Simulation summary

r2SCAN+rVV10 with HSE06 band edges gives Si on Se's site in Ba2SiSe4 in P21/m (site 2e at 0.59 0.25 0.36, in the growth that favours it most) an energy of defect formation with the Fermi level at the gap centre of 2.92 eV. HSE06 predicts that SrCaMgP2 in Cmc21 has a clamped-ion dielectric permittivity ε(∞) of 6.89, an optical refractive index of 2.63, a double refraction of 0.014, a reflectivity below the band gap of 0.201 and an electronic polarizability of 19.5 Å³ per formula unit.